Computed values

WSnS4 (space group P-6m2) / SevenNet-l3i5+D3(BJ) (machine-learned potential) / unit cell volume (Z = 1) 116.5 Å³ / volume per atom 19.41 Å³
C44H32 (space group P-1) / r²SCAN+rVV10 / volume of the conventional unit cell (76 atoms) 705.3 Å³